Simulation summary

| formula | symmetry | method | result |
|---|---|---|---|
| La₃NbO₇ | Cmcm | MACE-MPA-0 (machine-learned potential) | cell volume V (44 atoms) 670.0 Å³ |
| OPSmZn | R3̄m | r²SCAN | cell volume V (hexagonal axes, 24 atoms) 414.0 Å³ |